Simulation summary

| crystal | symmetry | case | theory | remark | result | experiment |
|---|---|---|---|---|---|---|
| ScPtGe | #62 | - | r2SCAN | - | N(E) within ~0.4 eV of E$_F$ 0.368 states/eV per atom | - |
| AgScV$_2$O$_7$ | #5 | - | r2SCAN | - | elastic stiffness constant C$_{46}$ 12.8 GPa | - |
| VZn$_6$(111) | #225 | - | r2SCAN+rVV10 | - | γ$_{surf}$ 1.26 J/m2 | - |
| Sn$_3$S | #167 | - | PBEsol | - | lowest q = 0 optical phonon frequency ν$_{opt}$ (minus sign if imaginary) -89.90 cm-1 | - |
| Ca$_2$AgZn | #123 | - | r2SCAN | - | first-neighbor distance r(Ca–Ag) 3.18 Å; first-neighbor distance r(Ca–Zn) 3.18 Å | - |
| CeBi2Cu2O4S2 | I4/mmm | - | r2SCAN | - | density of states at the Fermi level with spin-orbit coupling 0.49 per eV per atom | - |
| MoIr3 | P63/mmc | - | r2SCAN, from the Fermi surface | - | mean plasma frequency 5.61 eV | - |
| Fd-3m LaMg2(111) on P-31m InSiTe3(0001) | - | - | r2SCAN+rVV10 | this method failed a lab check: work of separation | work of separation 1.81 J/m2 | - |
| LuNiH$_4$ | #63 | - | r2SCAN | - | ω$_p$ 4.09 eV; r.m.s. Fermi speed 6.18 ×10⁵ m/s; product of electrical resistivity ρ and carrier mean free path λ 18.6 ×10⁻¹⁶ Ω m²; minimum plasma frequency 3.11 eV; max. plasma freq. 4.92 eV; best-axis ρλ 14.0 ×10⁻¹⁶ Ω m² | - |
| AlSiO$_3$(OH) | #14 | - | r2SCAN | - | convex hull distance ΔE$_{hull}$ 63 meV per atom; E$_{coh}$ 5.80 eV atom⁻¹; theoretical density 3.70 g/cm^3 | density 3.84 g/cm³ (phase Egg) |
| RhIr$_2$Pt | #160 | - | r2SCAN | - | Ir–Ir nearest-neighbor distance 2.68 Å; first-neighbor distance r(Rh–Ir) 2.68 Å; Pt–Pt nearest-neighbor distance 2.73 Å | - |
| chalcostibite-type CuSbSe$_2$ | - | chromium replacing copper | DD-RSH-CAM | - | (+/0) defect level below the bottom of the conduction band 0.44 eV | - |
| CoC$_8$O$_4$F$_4$·4H$_2$O | #2 | - | r2SCAN+U+rVV10 | - | Co 3d PDOS per atom integrated over occupied states 7.2; cobalt 3d band centre (filled states only, valence band top at zero) -1.98 eV; H 1s PDOS per atom integrated over occupied states 0.4; hydrogen 1s band centre (filled states only, valence band top at zero) -7.72 eV; C 2p PDOS per atom integrated over occupied states 2.1; carbon 2p band centre (filled states only, valence band top at zero) -5.71 eV | - |
| Si$_5$CGe$_4$ | #160 | - | WC | doubtful: it includes the strain energy of another functional's geometry | formation enthalpy 0.24 eV atom⁻¹ | - |
| GaAlBP$_3$ | #156 | biaxially strained by +1.5% in the (0001) plane | HSE06 | - | calculated minimum direct energy gap 1.786 eV | - |
| Ga4AlBP6 | P3m1 | - | PBEsol | - | lowest q = 0 optical phonon frequency ν$_{opt}$ (minus sign if imaginary) 53.88 cm-1 | - |
| monoclinic Tl₂UTe₃ | C2/m | - | r2SCAN+rVV10 | - | first-neighbor distance r(U–Te) 3.05 Å; first-neighbor distance r(Tl–Te) 3.31 Å | - |
| CuCoSnS$_4$ | #74 | conduction-band electrons | r2SCAN+SOC | The undoped crystal's own electrons and holes change the coefficient by 10 μV/K or more up to 10¹⁹ per cm³ at 600 K and up to 10²⁰ at 900 K, and the second set's often at heavier doping and lower temperature too. Those values hang on the gap, and on giving electrons and holes the same relaxation time. r2SCAN usually makes a gap too narrow | 300 K Seebeck coefficient when doped to 1e+18 carriers per cubic centimeter -570 μV K⁻¹; 300 K Seebeck coefficient when doped to 1e+19 carriers per cubic centimeter -373 μV K⁻¹; 300 K Seebeck coefficient when doped to 1e+20 carriers per cubic centimeter -191 μV K⁻¹; 300 K Seebeck coefficient when doped to 1e+21 carriers per cubic centimeter -68 μV K⁻¹ | - |
| Ta4C | I41/amd | - | HSE03+SOC | - | calculated band-gap energy 0.00 eV | - |
| C10H10Fe2O6Se2Sn | P-1 | - | r2SCAN+rVV10 | - | mean Bader atomic volume of iron 10.0 Å3; mean Bader atomic volume of tin 19.1 Å3; mean Bader atomic volume of hydrogen 6.9 Å3; mean Bader atomic volume of carbon 11.5 Å3; mean Bader atomic volume of oxygen 19.9 Å3; mean Bader atomic volume of selenium 26.8 Å3 | - |
| Ba$_4$B$_2$ON$_4$ | #64 | hole carriers | HSE06+SOC | - | peak τ-scaled power factor σS²/τ at room temperature 14 ×10¹⁰ W/(m K² s); peak τ-scaled power factor σS²/τ at 600 K 21 ×10¹⁰ W/(m K² s); peak τ-scaled power factor σS²/τ at 900 K 26 ×10¹⁰ W/(m K² s) | - |
| tetragonal Ta₄K₃RbO₁₂ | P4/mmm, No. 123 | - | HSE06 | - | calculated band-gap energy 3.62 eV | - |
| Cd$_5$Te$_4$S | #160 | hole carriers | r2SCAN+SOC | The undoped crystal's own electrons and holes change the coefficient by 10 μV/K or more up to 10¹⁸ per cm³ at 600 K and up to 10¹⁹ at 900 K, and the second set's often at heavier doping and lower temperature too. Those values hang on the gap, and on giving electrons and holes the same relaxation time. r2SCAN usually makes a gap too narrow. HSE06 gives these bands a gap of 0.84 eV | maximum S²σ/τ at room temperature for abs(S) ≥ 100 μV/K 2.4 ×10¹⁰ W/(m K² s); maximum S²σ/τ at 900 K for abs(S) ≥ 100 μV/K 20 ×10¹⁰ W/(m K² s) | - |
| La$_3$ZnO$_6$ | #36 | - | r2SCAN | - | electronic density of states at the Fermi level N(E$_F$) 0.25 per eV per atom | - |
| MnCo2AuN | P4/mmm | - | r2SCAN | - | CIELAB lightness L* 76; a* value 0.00; color parameter b* 0.00; CIELAB chroma C* 0.00 | - |
| PbSbO$_2$Br | #63 | - | r2SCAN | - | convex hull distance ΔE$_{hull}$ 0.0 meV per atom; E$_{coh}$ 3.83 eV atom⁻¹; theoretical density 7.26 g/cm^3; energy of formation including the spin-orbit interaction -1.278 eV atom⁻¹ | - |
| Ac2Sc2Ge2C | I4/mmm | - | r2SCAN | - | atomic volume 24.6 Å³/atom | - |
| MgHf$_2$Pd$_3$ | #123 | - | r2SCAN | - | calculated band gap including spin-orbit coupling 0.00 eV | - |
| SrC$_2$O$_4$·H$_2$O | #2 | conduction-band electrons | r2SCAN+SOC | - | 600 K Seebeck coefficient when doped to 1e+18 carriers per cubic centimeter -747 μV K⁻¹; 600 K Seebeck coefficient when doped to 1e+19 carriers per cubic centimeter -549 μV K⁻¹; 600 K Seebeck coefficient when doped to 1e+20 carriers per cubic centimeter -350 μV K⁻¹; 600 K Seebeck coefficient when doped to 1e+21 carriers per cubic centimeter -152 μV K⁻¹ | - |
| Rb$_2$LiLa(BO$_3$)$_2$ | #14 | - | r2SCAN | - | Rb rms displacement from equilibrium along a, ⟨u_a²⟩^(1/2), at 298 K 0.147 Å; rms vibrational amplitude of Rb in the b direction at 298 K 0.118 Å; rms thermal displacement of Rb atoms parallel to c at 298 K 0.139 Å; Li rms displacement from equilibrium along a, ⟨u_a²⟩^(1/2), at 298 K 0.099 Å; rms vibrational amplitude of Li in the b direction at 298 K 0.124 Å; rms thermal displacement of Li atoms parallel to c at 298 K 0.107 Å | - |
| Ti2Co2In | P4/mbm | - | r2SCAN | - | magnetic moment 0.00 Bohr magnetons per atom | - |
| Mg4GeSi | P4/mmm | - | HSE06+SOC | - | undoped electrical conductivity over relaxation time along the a axis at room temperature 0.00068 ×10¹⁸ per Ω m s; undoped electrical conductivity over relaxation time along the a axis at 600 K 0.11 ×10¹⁸ per Ω m s; undoped electrical conductivity over relaxation time along the a axis at 900 K 0.83 ×10¹⁸ per Ω m s; intrinsic σ/τ along c at room temperature 0.00089 ×10¹⁸ per Ω m s; intrinsic σ/τ along c at 600 K 0.13 ×10¹⁸ per Ω m s; intrinsic σ/τ along c at 900 K 0.89 ×10¹⁸ per Ω m s | - |